Computed values

Formula, Symmetry, Theory, Result
quadruple perovskite LaCu₃Ru₄O₁₂, -, DFT (r2SCAN), cell volume (40 atoms) 416.8 Å³; volume per atom 10.42 Å³
HfZr2TiSe8, I-42m, DFT-PBE, cell volume V 574.1 Å³; number of atoms in the cell 24; volume per atom 23.92 Å³